Within r2SCAN+rVV10 with HSE06 band edges, antisite Te on the Al sublattice in chalcopyrite silver aluminium telluride (in the growth that favours it most) is found to have a formation energy (E_F = E_g/2) of 1.47 eV.

Interstitial O in ZnTa2O6 in Pbcn (in the growth that favours it most) was studied in r2SCAN with HSE06 band edges (remark: further charges may be stable), where its formation energy (E_F = E_g/2) equals 3.13 eV.